Calculated properties

Formula & Space group & Case & Method & Remark & Formation energy [eV per atom] \\
\hline
NiFeSrP₂ & #119 & - & r2SCAN meta-GGA & - & -0.9 \\
NiTi2Ge2 & C2/m & - & DFT (PBEsol) & - & -0.7 \\
MoSnS₄ & #10 & - & PET-MAD-S 1.6 (machine-learned potential) & doubtful: it includes the strain energy of another functional's geometry & -0.5 \\
PuAgNaCl₆ & #163 & - & r2SCAN+U & - & -1.7 \\
Al₅RhIr₄ & #83 & - & DFT-LDA & doubtful: it includes the strain energy of another functional's geometry & -1.0 \\
Sn₂ZrS₂Se₄ & #8 & - & rev-vdW-DF2 & - & -0.7 \\
K₃H₂F & #71 & - & r2SCAN+D3(BJ) & - & -1.2 \\
V₂Lu₂O₇ & #1 & - & r2SCAN+U & - & -3.2 \\
Zn₃Se₂Te & #157 & - & DFT (PBEsol) & - & -0.6 \\
Sn₃O₂F₂ & #62 & - & r2SCAN+rVV10 & - & -1.8 \\
Hf₀.₇₆₇Sc₀.₂₃₃Ru & #221 & randomly mixed alloy & r2SCAN meta-GGA & - & -0.8 \\
Sn₂CoO₂F₃ & #14 & - & r2SCAN+U+rVV10 & - & -2.1 \\
MoNbO₄ & #18 & - & r2SCAN+U & - & -2.5 \\
Ag₄LiF₇ & #1 & - & r2SCAN meta-GGA & - & -1.6 \\
Ta₅As₂P₃ & #187 & - & DFT (PBEsol) & - & -0.9 \\
PdTaHf₂ & #123 & - & r2SCAN meta-GGA & - & -0.3 \\
BiMg₃As₂P & #8 & - & r2SCAN+rVV10 & - & -0.5 \\
Ca4Mg3Cd & Im-3m & - & PBEsol+D3(BJ) & doubtful: it includes the strain energy of another functional's geometry & -0.1 \\
Ru₅Mo₃ & #187 & - & MS2 & doubtful: it includes the strain energy of another functional's geometry & 0.1 \\
TiNa₂I₆ & #14 & - & r2SCAN+rVV10 & - & -1.1 \\
La2NiCuAs2 & P-6m2 & - & OFR2 & - & -1.1 \\
C₁₆H₁₄N₂O₄Zn & #2 & - & r2SCAN+rVV10 & - & -0.3 \\
Be₂MgTe₃ & #36 & - & r2SCAN+rVV10 & - & -0.6 \\
V₃BaK₂F₁₂ & #12 & - & r2SCAN+U & - & -3.3 \\